Calculated properties

melt-quenched amorphous YSiAlOx (Y:Si:Al = 36:34:30)
functional: r2SCAN
remark: a learned potential made the glass
formation energy: -3.311 eV/atom

CeCl3F (C2/m, monoclinic)
functional: r²SCAN+rVV10 shifted to the HSE06 gap
theoretical onset above band gap: 0.19 eV
onset of direct absorption at 10 per μm: 2.40 eV
direct absorption at 589 nm: 0.00 per μm
efficiency of an ideal solar cell 0.5 μm thick by direct absorption: 15.7 %

ordered Si0.5Ge0.5, diffusion of interstitial Au, ordered zinc-blende, 1- charge state
functional: HSE06
migration barrier (in all three dimensions): 0.87 eV

hexagonal boron nitride, temp. 300 K
functional: r²SCAN+rVV10
cubic forces at classical thermal displacements percent of harmonic: 9
four phonon percent of heat carrying phonons scattering: 9
tunnelling percent of conductivity: 0.00

rock-salt lanthanum monophosphide (Fm-3m, cubic)
functional: r2SCAN
theoretical least direct gap: 0.34 eV

ordered ZnSiP0.5SbAs0.5 (C2, monoclinic), under biaxial strain of +1.5% in the (001) plane
functional: r2SCAN
energy relative to the unstrained cell: 4.217 meV/atom
mean in-plane stress, positive in tension: 1.907 GPa

hexagonal BaAgSb(0001) with a rhombohedral YOF(0001) overlayer
functional: r²SCAN+rVV10
work of separation: 0.27 J/m²
shortest distance across: 2.86 Å
interface dipole: 0.15 eV

Na3TaSeS3 (Cm, monoclinic)
functional: HISS
electron effective mass: 0.99 electron masses

CuZn2AlTe4 (I-42m, tetragonal)
functional: r²SCAN+rVV10
magnetic moment: 0.00 μB per atom

SrAgZn2Sn (Imm2, orthorhombic)
functional: r2SCAN
electrons per atom (filled shells, Ag 4d): 9.9
band centre from the Fermi level (filled shells, Ag 4d): -5.05 eV
electrons per atom (filled shells, Zn 3d): 10
band centre from the Fermi level (filled shells, Zn 3d): -7.39 eV
electrons per atom (filled shells, Sn 5s): 1.7
band centre from the Fermi level (filled shells, Sn 5s): -7.39 eV

LiCuCdSiSe2S2 (C2, monoclinic), vacant S site
functional: the study of a defect in HSE06 (with r²SCAN+rVV10's lattice and size correction)
defect's donor level by HSE06, below the conduction-band bottom: 1.80 eV
defect's acceptor level by HSE06, above the valence-band top: 2.20 eV
distance of the anion vacancy's deepest level from a band edge, by HSE06: 0.63 eV

K(110)–WSi2(110) interface
functional: r²SCAN+rVV10
work of separation: 0.89 J/m²
work of adhesion (at most twice the metal's surface energy): 0.26 J/m²
contact angle: 0 degrees
spacing: 2.87 Å

SrBiCoSbO6 (P21, monoclinic)
functional: r²SCAN+U
theoretical band gap: 3.28 eV

MoFeIr2 (I4/mmm, tetragonal)
functional: r2SCAN
mean Bader basin volume (Mo): 12.4 Å³
mean Bader basin volume (Fe): 10.0 Å³
mean Bader basin volume (Ir): 16.9 Å³

SrCa2YTe4 (P2/m, monoclinic)
functional: PBEsol
lowest optical phonon at the zone centre (negative if imaginary): 53.68 cm⁻¹

SrMn2Te3 (P-3m1, trigonal)
functional: PET-OMat-S (machine-learned potential)
remark: not the ground state
formation energy: -0.57 eV per atom

Cs3AcBi2Se6 (C2/m, monoclinic)
functional: r²SCAN+rVV10
electrons per atom (filled shells, Cs 5p): 6.0
band centre from the valence band top (filled shells, Cs 5p): -8.08 eV
electrons per atom (filled shells, Bi 6s): 2.0
band centre from the valence band top (filled shells, Bi 6s): -9.57 eV
electrons per atom (filled shells, Bi 6p): 2.2
electrons per atom (filled shells, Ac 6d): 1.8

Ca3Al2(SeO3)6 (R-3c, rhombohedral), temp. 600 K
functional: r2SCAN
lattice thermal conductivity (a): 1.9 W/(m K)
lattice thermal conductivity (b): 1.9 W/(m K)
lattice thermal conductivity (c): 1.5 W/(m K)

Ta2W5 (I4/mmm, tetragonal)
functional: rev-vdW-DF2
density of states within about 0.2 eV of the Fermi level: 0.431 states/eV per atom

AgBi3 (R-3m)
functional: r²SCAN+rVV10
magnetic moment: 0.00 μB per atom

SrBiO2Br (Cmcm, orthorhombic)
functional: r2SCAN
electrons per atom (filled shells, Bi 6s): 1.7
band centre from the valence band top (filled shells, Bi 6s): -8.11 eV
electrons per atom (filled shells, Bi 6p): 1.5
band centre from the valence band top (filled shells, Bi 6p): -3.04 eV
electrons per atom (filled shells, O 2p): 5.1
band centre from the valence band top (filled shells, O 2p): -1.97 eV

C8H8K2O8Zn (C2/c, monoclinic)
functional: r²SCAN+rVV10
mean Bader basin volume (K): 20.3 Å³
mean Bader basin volume (Zn): 10.4 Å³
mean Bader basin volume (H): 6.5 Å³
mean Bader basin volume (C): 6.7 Å³
mean Bader basin volume (O): 17.2 Å³

Cs2Mg2S3 (C2/m, monoclinic)
functional: HSE06
theoretical least direct gap: 3.51 eV

ScRhF6 (R-3, rhombohedral), free carriers (electrons)
functional: PBEsol on HSE06 bands
remark: The power factor isn't converged with the carriers' mesh of wavevectors; At their thermal speed the carriers would travel less than 0.5 nm between collisions, so transport in bands, which the calculation assumes, doesn't hold
drift mobility at 300 K: 5.3 cm²/(V s)
weighted mobility at 300 K: 170 cm²/(V s)
diffusion coefficient at 300 K: 0.14 cm²/s
momentum relaxation time at 300 K: 5.5 fs
acoustic branches share of resistance to nearest 5 percent: 5
conductivity mass at 300 K: 1.8 m_e